Calculated properties

Be2AlVO6 (P-1), temperature: 300, grain: 20, mass of: Be, mass: 24.3
functional: Boltzmann equation in the hybrid HSE06, with Be's mass set to 24.3
κ_C/(κ_P + κ_C) at T = 300 K (phonon BTE, HSE06, mass substitution on one element): 5.94 %
four-phonon scattering fraction for heat-carrying phonons at 300 K (BTE, HSE06, one element's mass changed): 3.3 %
phonon mean free path at 50% cumulative lattice thermal conductivity at 300 K (BTE, HSE06, one element's mass changed): 57.7 nm
HSE06 phonon BTE thermal conductivity in the a direction at 300 K with a modified mass for one atomic species: 12.43 W m-1 K-1
b-axis lattice thermal conductivity κ_lat at 300 K with mass substitution on one element (HSE06, phonon BTE): 14.36 W m-1 K-1
HSE06 phonon thermal conductivity in the c direction at 300 K from the Boltzmann transport equation with the mass of one atomic species changed: 9.35 W m-1 K-1